First-principles data

MgCrF4 in #15 | r2SCAN+U | vib. entropy (50 K) 8.4 J/(mol K) | vib. entropy (100 K) 32.4 J/(mol K) | vib. entropy (200 K) 87.0 J/(mol K) | vib. entropy (298 K) 132.6 J/(mol K) | vib. entropy (600 K) 226.8 J/(mol K) | vib. entropy (1000 K) 300.6 J/(mol K)
Sc2VZn in #123 | PBEsol+DMFT (remark: not the ground state) | electronic heat capacity coefficient 30.268 mJ/(mol K²)
Ti3B4 in #71 | r²SCAN | constant-pressure heat capacity at 300 K 116.9 J/(mol K) | gravimetric heat capacity (T = 300 K) 0.627 J/g·K | Cel 1.4 J/(mol K)
Mn3AgAl4 in #47 | PBEsol+DMFT | electronic heat capacity coefficient 106.00 mJ/(mol K²)
YRuZn4 in #216 | PBEsol+DMFT | electronic heat capacity coefficient 12.414 mJ/(mol K²)
YFeGeH in P4/nmm, double counting: fixed, bands: pbesol, kelvin: 600 | PBEsol+DMFT at 600 K with a fixed double counting | share of the density of states projected onto magnetic ions at the poorer gap edge in dynamical mean-field theory (0 if there is no gap or a wide band sets it) 0.00 % | electronic heat capacity coefficient by DMFT 16 mJ/(mol K²)
LaCo in #166 | r2SCAN+rVV10 | distance to the convex hull 54 meV atom⁻¹ | cohesive energy 4.61 eV atom⁻¹ | DOS at the Fermi level 0.73 per eV per atom | unrenormalised electronic heat capacity coefficient 3.42 mJ/(mol K²) | volumetric mass density 6.52 g/cm3
Rh2Zn5Ga in #55 | r²SCAN | distance to the convex hull 43 meV atom⁻¹ | cohesive energy 3.00 eV atom⁻¹ | DOS at the Fermi level 0.37 per eV per atom | unrenormalised electronic heat capacity coefficient 6.96 mJ/(mol K²) | volumetric mass density 9.17 g/cm3